PBE predicts that TlGaZr2O6 (Amm2) has a unit cell volume (Z = 2) of 299.6 Å³.